Simulation summary

crystal & symmetry & case & experiment & method & remark & result \\
\hline
D019 Ti$_3$In & #194 & (10$\bar{1}$0)-oriented surface, d$_{slab}$ = 10.1 Å & - & LDA & doubtful: it includes the strain energy of another functional's geometry & surface energy σ 1.97 J m⁻² \\
monoclinic C$_{16}$H$_{16}$Cl$_2$O$_2$Sn & #9 & - & - & r2SCAN+rVV10 & - & shear modulus 3.7 GPa; elastic modulus (E) 10.1 GPa; Poisson coefficient 0.36; ρ 1.75 g/cm^3; bulk modulus 11.7 GPa; universal elastic anisotropy index 1.1 \\
monoclinic Ca[B(OH)$_4$]$_2$·2H$_2$O & #13 & - & - & r2SCAN and r2SCAN+rVV10 & - & static k value 5.0 \\
YSc2PtAu2In3 & Amm2 & - & - & r2SCAN & - & density of states at the Fermi level 0.43 per eV per atom \\
tetragonal Cu1 O4 Pd1 Sr2 & #123 & - & - & r2SCAN & - & computed bandgap 0.00 eV \\
KPaAs2 & R-3m & - & - & r2SCAN+rVV10 & - & specific heat at constant volume at 298 K 0.229 J g⁻¹ K⁻¹ \\
monoclinic Bi1 Ca2 Pd6 & #12 & - & - & r2SCAN & - & ΔE$_f$ -0.53 eV/atom \\
HfCuSiP & P4/nmm & - & - & r2SCAN & - & resistivity–mean free path product along the worst axis 61.9 ×10⁻¹⁶ Ω m² \\
tetragonal Al16 Fe3 Y4 & #123 & - & - & r2SCAN & - & Bader partial charge averaged over Y sites 1.38 e; Bader partial charge averaged over Fe sites -3.05 e; Bader partial charge averaged over Al sites 0.23 e \\
tetragonal Ca1 Ni1 O4 Y1 & #107 & - & - & HSE06 & - & largest absolute integrated magnetization in any Ni atomic sphere 1.09 μB \\
trigonal NiTe$_2$(0001) deposited on InSe(0001) [P$\bar{6}$m2] & - & - & - & r2SCAN+rVV10 & this method failed a lab check: work of separation & work of separation (WoS) 0.32 J m⁻² \\
rhombohedral At2 Ca2 Se1 & #166 & - & - & r2SCAN shifted to the HSE06 gap + SOC & - & computed absorption onset relative to the band gap 0.61 eV; energy at which direct absorption first reaches 10 per micrometre 3.43 eV; direct absorption coefficient at 589 nm 0.00 per μm; theoretical maximum power conversion efficiency of a 0.5 μm thick solar cell from direct absorption 3.1 % \\
orthorhombic Ca1 P2 Sr2 & #72 & - & - & r2SCAN+rVV10 with HSE06 band edges & - & n-type pinning energy below the conduction band minimum 0.06 eV \\
CrBAsO & Pmc21 & - & - & r2SCAN & - & volume scaling exponent of the magnetic moment 0.60; bulk modulus 119 GPa \\
tetragonal Mg1 Ni1 P2 Ru1 & #119 & - & - & r2SCAN & - & small-sphere absorption in water over the 400–700 nm range 18 μm²/μm³; small-sphere absorption in water over the 700–1350 nm range 5.0 μm²/μm³ \\
orthorhombic Mg2 Rh1 Te1 & #63 & - & - & r2SCAN & - & reflectivity (450 nm) 34 %; reflectivity (550 nm) 36 %; reflectivity (633 nm) 36 %; reflectivity (650 nm) 36 % \\
tetragonal In2 S1 Se2 & #109 & (101)-oriented surface, terminated by a half layer of In over 3 Se, from the bulk band edges & - & r2SCAN+rVV10 & - & surface ionisation energy 5.50 eV \\
orthorhombic chromium trioxide (CrO$_3$) & #40 & - & optical gap 2.0 eV & GW (G₀W₀@r2SCAN) & - & computed bandgap 3.99 eV \\
orthorhombic Ag1 Ba1 La1 Se2 Te1 & #63 & - & - & r2SCAN+rVV10 & elastically unstable & ρ 5.91 g/cm^3 \\
rhombohedral AlF$_3$(10$\bar{1}$4) deposited on trigonal GeO$_2$(10$\bar{1}$1), coincidence cell 3 & - & - & - & r2SCAN+rVV10 & - & shortest nearest-neighbour distance across the interface 1.73 angstrom \\
Cs2La2S3 & P-6m2 & - & - & r2SCAN+rVV10 & - & mean atomic volume 36.1 Å^3/atom \\
Ag2AuZnGa & P21/m & - & - & r2SCAN & - & spectral extent of optical hyperbolicity 0.00 eV; mean interband ε″ (800–2500 nm) 48 \\
tetragonal WO$_3$(001)/pyrochlore Gd$_2$Ti$_2$O$_7$(100) stack & - & - & - & r2SCAN+rVV10 with HSE06 band edges & 4f levels left out & hole barrier from WO$_3$ into Gd$_2$Ti$_2$O$_7$ -1.26 eV; electron barrier from Gd$_2$Ti$_2$O$_7$ into WO$_3$ -4.08 eV \\
orthorhombic trithallium lead pentabromide & - & - & - & r2SCAN+rVV10 & - & computed bandgap 3.27 eV \\